Ta₃SiC [Cmcm] by r2SCAN meta-GGA -> mean atomic volume 14.2 Å³/atom
iron oxide (Fe₈O₉) [P-1] by r²SCAN+U -> mean atomic volume 10.5 Å³/atom